DFT results

ZrCo$_2$Ge$_2$ (zirconium cobalt germanide) (I4/mmm) / DFT-r2SCAN / log moment slope with log volume 4.00 / hydrostatic bulk modulus 155 GPa
CaPt$_2$O$_4$ (calcium platinum oxide) (P4$_2$/mmc) / DFT-r2SCAN / log moment slope with log volume 1.20 / hydrostatic bulk modulus 83.2 GPa